DFT results

formula	space group	case	method	remark	result
GeSi3C3Sn	P3m1	neutral H interstitial, 48-atom cell	GFN1-xTB (tight binding)	doubtful: the cells may differ in a second way, such as a distortion that only some of them made, so their differences needn't come from the stated change	mean density of states in a window of roughly ±0.4 eV centred on E_F 0.120 states/eV per atom
orthorhombic BiInSe3	Cmc21, orthorhombic	-	HSE06 + SOC	-	ratio of electrical conductivity to relaxation time at 600 K without doping 5.5e-05 ×10¹⁸ per Ω m s; ratio of electrical conductivity to relaxation time at 900 K without doping 0.0048 ×10¹⁸ per Ω m s
hexagonal CaLaNi6Pd2B2	P6/mmm, hexagonal	-	DFT-r2SCAN	-	average interband dielectric loss factor ε″ over the 800–2500 nm band 41
tetragonal SrZnBiF	P4/nmm, tetragonal	point defect S_Bi, 1 in 8	vdW-DF-cx	-	calculated energy gap between occupied and unoccupied states 0.000 eV
Na2ZnPo2	Ibam	-	r2SCAN + SOC	-	magnitude of the valence-band spin splitting 0.00 meV; valence-band spin-splitting constant 0.00 eV Å; spin splitting of the conduction band 0.00 meV; linear spin-splitting coefficient of the conduction band 0.00 eV Å
monoclinic AgSnO(PO4)	C2/c, monoclinic	point defect V_Ag	r2SCAN with HSE06 band edges	further charges may be stable	full width at half maximum of the emission band at 300 K for electron capture at charge 0 0.63 eV
orthorhombic TeI3Br	Pmn21, orthorhombic	-	r2SCAN+rVV10	-	E_above_hull 54 meV per atom; cohesive energy of the solid 1.81 eV atom⁻¹; theoretical density 4.73 g/cc; energy of formation including the spin-orbit interaction -0.140 eV atom⁻¹
rhombohedral aluminium carbide	R-3m, rhombohedral	+3% uniaxial strain along [11-20], other dimensions held	DFT-HSE06	-	calculated minimum direct band gap 2.864 eV
rhombohedral TiV3Se8	R-3m, rhombohedral	-	r2SCAN+rVV10	metallic, and in good metals electrons carry most of the heat	ratio of bulk modulus to shear modulus 1.95; speed of sound (longitudinal) 3.45 km s⁻¹; sound velocity v_T (shear mode) 1.91 km s⁻¹; average elastic wave velocity v_m 2.12 km s⁻¹; Debye temperature (Θ_D) 228 K; κ_ph,min 0.53 W/(m K)
Mo2C(010) contact to Ta2O5(110)	-	-	r2SCAN+rVV10 with HSE06 band edges	this method failed a lab check: a barrier's change between two metals on one substrate	n-SBH 0.84 eV; p-SBH 3.85 eV
tetragonal TbGa6	P4/nbm, tetragonal	-	DFT-r2SCAN	-	atomic volume 18.9 A^3/atom
monoclinic CaVF6	C2/m, monoclinic	-	DFT-HSE06	-	magnitude of the largest V magnetic moment within atomic spheres 0.78 Bohr magnetons